rhombohedral Zn15Cu2Ba2 (R-3m); r2SCAN meta-GGA; width of the hyperbolic region 0.00 eV; mean imaginary dielectric constant ε₂ due to interband transitions at wavelengths of 800 to 2500 nm 60
rhombohedral Sn2CuPd4Ca (R-3m); r2SCAN meta-GGA; width of the hyperbolic region 0.00 eV; mean imaginary dielectric constant ε₂ due to interband transitions at wavelengths of 800 to 2500 nm 14
SrMg6Si2 (P4/mmm); r2SCAN meta-GGA; width of the hyperbolic region 0.00 eV; mean imaginary dielectric constant ε₂ due to interband transitions at wavelengths of 800 to 2500 nm 30
hexagonal AuPd6Sb (P-6m2); r2SCAN meta-GGA; width of the hyperbolic region 0.00 eV; mean imaginary dielectric constant ε₂ due to interband transitions at wavelengths of 800 to 2500 nm 62
hexagonal Sc3SbN2 (P6_3/mmc); r2SCAN meta-GGA; width of the hyperbolic region 0.00 eV; mean imaginary dielectric constant ε₂ due to interband transitions at wavelengths of 800 to 2500 nm 30
orthorhombic Al4AuY (Cmcm); r2SCAN meta-GGA; width of the hyperbolic region 0.00 eV; mean imaginary dielectric constant ε₂ due to interband transitions at wavelengths of 800 to 2500 nm 48
LaAg3Zn (I4mm); r2SCAN meta-GGA; width of the hyperbolic region 0.00 eV; mean imaginary dielectric constant ε₂ due to interband transitions at wavelengths of 800 to 2500 nm 48
Mg3ZnGa12 (P4/mmm); r2SCAN meta-GGA; width of the hyperbolic region 0.00 eV; mean imaginary dielectric constant ε₂ due to interband transitions at wavelengths of 800 to 2500 nm 114
orthorhombic Ga2ZnAuCa (Imm2); r2SCAN meta-GGA; width of the hyperbolic region 0.00 eV; mean imaginary dielectric constant ε₂ due to interband transitions at wavelengths of 800 to 2500 nm 21
rhombohedral In2AgBa (R3m); r2SCAN meta-GGA; width of the hyperbolic region 0.00 eV; mean imaginary dielectric constant ε₂ due to interband transitions at wavelengths of 800 to 2500 nm 21
rhombohedral In2Mg2Ca2Sr (R-3m); r2SCAN meta-GGA; width of the hyperbolic region 0.00 eV; mean imaginary dielectric constant ε₂ due to interband transitions at wavelengths of 800 to 2500 nm 23
orthorhombic Ga2IrHf (Cmcm); r2SCAN meta-GGA; width of the hyperbolic region 0.00 eV; mean imaginary dielectric constant ε₂ due to interband transitions at wavelengths of 800 to 2500 nm 24
monoclinic Y5CTe5 (C2/m); r2SCAN+rVV10; width of the hyperbolic region 0.09 eV; mean imaginary dielectric constant ε₂ due to interband transitions at wavelengths of 800 to 2500 nm 0.80
rhombohedral Ga4RuNi2Sr (R-3m); r2SCAN meta-GGA; width of the hyperbolic region 0.00 eV; mean imaginary dielectric constant ε₂ due to interband transitions at wavelengths of 800 to 2500 nm 23
MgZn4Ga5 (C2/m); r2SCAN meta-GGA; width of the hyperbolic region 0.00 eV; mean imaginary dielectric constant ε₂ due to interband transitions at wavelengths of 800 to 2500 nm 74
Ca3Pd4In4 (Immm); r2SCAN meta-GGA; width of the hyperbolic region 0.00 eV; mean imaginary dielectric constant ε₂ due to interband transitions at wavelengths of 800 to 2500 nm 38